Computed values

Compound  Space group  System  Method  Remark  Result
GaZnRh2Ti2  C2/m  -  r²SCAN  -  density of electronic states g(E) within roughly 0.2 eV on either side of the Fermi level 0.550 states/eV per atom
Ag2HgGeS4  I-42m  -  LDA  -  compression modulus 72 GPa
PrCsS2  P6_3/mmc  -  r2SCAN+rVV10  4f levels left out  computed E_g (direct) 2.82 eV
Ga4BaO7  P6_3/m  -  r²SCAN  -  mean linear expansion coefficient α at 1000 K 8.1 ppm/K; mean linear expansion coefficient α at 1300 K 8.2 ppm/K
SrBeF4  P21/c  (010) surface, ending in SrF over F, from the bulk band edges  r²SCAN  -  VBM depth below vacuum 7.9 eV
KCrTeO6  P312  -  r2SCAN + spin-orbit coupling  -  Cr orbital moment for magnetization along the c axis -0.005 Bohr magnetons; orbital contribution to the Cr magnetic moment with spins oriented along the a axis -0.022 Bohr magnetons
Ga5In2P7  R3m  -  r²SCAN  -  lowest ω_opt(Γ) (< 0 if imaginary) 39.18 cm⁻¹
Nb2SrBa3O9  P-3m1  +1.2% biaxial strain in the (0001) plane  r²SCAN  -  cell parameter a 6.029 angstrom; lattice parameter c 7.531 angstrom; theoretical density 5.809 g/cc; mean nearest-neighbour distance 2.181 angstrom; smallest first-neighbour distance of niobium 1.897 angstrom; maximum first-shell bond length around niobium 1.897 angstrom
In7GaP8  Fmm2  neutral P-on-In antisite (site 1 of 3), 32-atom cell  r2SCAN+D3(BJ)-ATM  -  M_tot per cell 0.000 Bohr magnetons; maximum local spin moment 0.000 Bohr magnetons
CrIn2Te4  P-3m1  -  r2SCAN+rVV10  -  compression modulus 28 GPa
CuP2Se  Pbca  P monovacancy, site 8c at 0.2 0.52 1.0  DD-RSH-CAM  further charges may be stable  (1-/2-) CTL above the VBM 1.14 eV; (1-/2-) CTL below the CBM 0.37 eV
Sn3PdLa2  Pmm2  119Sn Mössbauer spectrum  r²SCAN  -  average Mössbauer isomer shift (IS) referenced to CaSnO3 or SnO2 1.87 mm/s
Mn21Mo2C6  Fm-3m  -  r²SCAN  -  N(E_F) 0.42 per eV per atom
Mo3Ti4  C2/m  -1.5% biaxial strain in the (100) plane  r²SCAN  -  computed electronic band gap 0.0 eV
Cs5PtSb2  R-3m  -  r2SCAN+rVV10  -  volume 43 Å³ per atom
Pt3GeBi5  P31m  -  r2SCAN+rVV10  -  imaginary part of the interband dielectric function at 0.5 eV 67; imaginary part of the interband dielectric function at 0.75 eV 46; imaginary part of the interband dielectric function at 1 eV 42; imaginary part of the interband dielectric function at 1.25 eV 40; imaginary part of the interband dielectric function at 1.5 eV 34; imaginary part of the interband dielectric function at 2 eV 30
Sn4SrTe5  Immm  (105) surface, Sn4SrTe5 termination above Sn4SrTe5  r2SCAN+rVV10  -  surface energy per unit area 0.3 J/m2
amorphous Sr0.2Ti0.2O0.6  -  Eu replacing Sr, mean over sites  r²SCAN  the same calculation in HSE06 failed its lab check; a learned potential made the glass  (1+/0) CTL above the VBM 1.87 eV; acceptor ionization energy (0/1-) 3.41 eV
Ni7Co2Mn3  Pmmm  -  MEAM (force field)  without LO-TO splitting  highest phonon wavenumber at q = 0 (without LO–TO splitting) 308 cm⁻¹
alpha-zinc phosphate  C2/c  positive charge carriers (holes)  r2SCAN + spin-orbit coupling  -  Seebeck coefficient (1e+18 cm⁻³ doping, 900 K) 829 μV/K; Seebeck coefficient (1e+19 cm⁻³ doping, 900 K) 630 μV/K; Seebeck coefficient (1e+20 cm⁻³ doping, 900 K) 433 μV/K; Seebeck coefficient (1e+21 cm⁻³ doping, 900 K) 240 μV/K
WInLaO6  P-31c  (10-12) surface, O termination above 2 O  r²SCAN  -  out-of-plane displacement of outer oxygen atoms (positive away from the slab centre) 0.01 angstrom
Al2InAs3  Cc  -  r2SCAN and r2SCAN+rVV10  signs depend on the cell's orientation  electrooptic constant r51 0.95 pm/V; electrooptic constant r13 0.91 pm/V; electrooptic constant r53 -0.08 pm/V; electrooptic constant r31 0.02 pm/V
Pd3CaSb  Imma  -  r²SCAN  -  imaginary part of the interband dielectric function at 3 eV 9.5; imaginary part of the interband dielectric function at 5 eV 4.9
Cr3YSr2O8  P4/mmm  -  r2SCAN+U  -  stiffness coefficient c11 314 GPa; stiffness coefficient c12 129 GPa; stiffness coefficient c13 70.7 GPa; stiffness coefficient c33 228 GPa; stiffness coefficient c44 54.9 GPa; stiffness coefficient c66 126 GPa